K2NaBi in F-43m, #216 by HSE -> unit cell volume (16 atoms) 566.1 Å³, volume per atom 35.38 Å³
IrPtRh4Co6 in P1, #1 by PET-OMat-S (machine-learned potential) -> unit cell volume 154.2 Å³, number of atoms in the cell 12
NiAg3 in P4/nmm, #129 by r²SCAN -> unit cell volume 249.3 Å³, number of atoms in the cell 16
MoAlB MAB phase by PET-OMat-S (machine-learned potential) -> unit cell volume (Z = 4) 140.7 Å³
MnPd3 in P63/mmc, #194 by r²SCAN+rVV10 -> unit cell volume 117.7 Å³, number of formula units Z 2, volume per atom 14.72 Å³
ordered Cd0.25Zn0.75Te in P-4m2, #115 by Stillinger-Weber (force field) -> unit cell volume (8 atoms) 237.6 Å³
ordered GaP0.4As0.6 in I-4m2, #119 by PET-MAD-S 1.6 (machine-learned potential) -> unit cell volume (20 atoms) 435.1 Å³
Lu2AsO2 in I4/mmm by r²SCAN -> unit cell volume (10 atoms) 170.2 Å³, volume per atom 17.02 Å³
Si2CGe in R3m, #160 by PET-OMAD-S (machine-learned potential) -> unit cell volume (hexagonal axes) 180.4 Å³, number of formula units Z 3
LiCu3AlSbO6 in P-6c2, #188 by r²SCAN -> unit cell volume (Z = 2) 265.0 Å³
In2AlSb3 in Imm2, #44 by PET-MAD-S 1.6 (machine-learned potential) -> unit cell volume (Z = 2) 396.4 Å³
ordered InAs0.25Sb0.75 in Pmm2, #25 by r²SCAN -> unit cell volume 267.9 Å³, number of atoms in the cell 8
zinc-blende GaAs in F-43m by GGA-PBE -> unit cell volume (Z = 4) 189.9 Å³
magnesium hydride in Pnma, #62 by GGA-PBEsol -> unit cell volume (12 atoms) 97.06 Å³
ScInBN3 in C2/m, #12 by PET-OMat-S (machine-learned potential) -> unit cell volume (Z = 4) 300.8 Å³
BaCaZr2O6 in Cmmm, #65 by GGA-PBE -> unit cell volume 289.4 Å³, number of formula units Z 2
CsRb(BH4)2 in P-3m1, #164 by r²SCAN -> unit cell volume 173.4 Å³, number of formula units Z 1
W4TeSe7 in Cm, #8 by rVV10 -> unit cell volume 529.4 Å³, number of formula units Z 2
Ga4NAs2P in R3m by DFT-LDA -> unit cell volume (hexagonal axes, Z = 3) 449.7 Å³, volume per atom 18.74 Å³
BaAgSb in P-6m2, #187 by DFT-LDA -> unit cell volume (Z = 1) 88.99 Å³
MnV in Pm-3m, #221 by PET-OMat-S (machine-learned potential) -> unit cell volume (2 atoms) 23.71 Å³
Sr3LaO4 in C2/m, #12 by GGA-PBEsol -> unit cell volume (16 atoms) 266.7 Å³
monazite cerium phosphate by r²SCAN+U, at 300 K with vibrations -> unit cell volume (Z = 4) 306.0 Å³
InGa4P2As3 in R3m, #160 by PET-OMat-S (machine-learned potential) -> unit cell volume (hexagonal axes) 712.1 Å³, number of formula units Z 3